LaZn2Ge2 [I4/mmm] / r2SCAN / field gradient Vzz (La): 5.86 ×10²¹ V/m² / field gradient's asymmetry (La): 0.00 / quadrupole coupling size (La): 29.2 MHz / highest NQR line (La): 6.26 MHz / field gradient Vzz (Zn): -1.34 ×10²¹ V/m² / field gradient's asymmetry (Zn): 0.00
Au2In3Ga9 [Immm] / r2SCAN / states at the Fermi level: 0.34 per eV per atom
Hf4GaC2S [P-6m2] / r2SCAN / nearest neighbours (Hf–C): 2.27 Å / nearest neighbours (Hf–S): 2.65 Å / nearest neighbours (Hf–Ga): 2.93 Å
TiNbCr4 [F-43m] / HSE06 / volume: 13.2 Å³ per atom
TmAgTe2 [P3m1], neutral Te vacancy / r²SCAN+rVV10 (remark: 4f moments left out) / change of the net moment by a vacancy: 0.00 μB
cubic rubidium bromide (100)/rhombohedral rhodium trifluoride (10-14) / r²SCAN+rVV10 with HSE06 band edges / valence offset (film less substrate): -0.630 eV / conduction offset (film less substrate): 1.53 eV
Pnma YF3(101) on P41212 TeO2(110) / r²SCAN+rVV10 / work of separation: 0.50 J/m² / shortest distance across: 2.27 Å / interface dipole: 0.64 eV
LaSnSbO6 [P312] / r2SCAN / lattice thermal conductivity along a at 300 K by the Boltzmann equation in r2SCAN: 9.42 W/(m K) / lattice thermal conductivity along b at 300 K by the Boltzmann equation in r2SCAN: 9.42 W/(m K) / lattice thermal conductivity along c at 300 K by the Boltzmann equation in r2SCAN: 6.41 W/(m K) / free path beyond which half of the heat is carried at 300 K by the Boltzmann equation in r2SCAN: 31.2 nm / mean lattice thermal conductivity with one isotope of each element at 300 K by the Boltzmann equation in r2SCAN: 8.47 W/(m K) / share of the heat-carrying phonons' scattering that is by four-phonon collisions at 300 K by the Boltzmann equation in r2SCAN: 4.0 %